DFT (r2SCAN) gives a neutral Co vacancy in Co2TiSi (Fm-3m) (Co-rich) a ΔEf without atomic relaxation of 1.44 eV and a net magnetic moment change Δμ of -3 Bohr magnetons.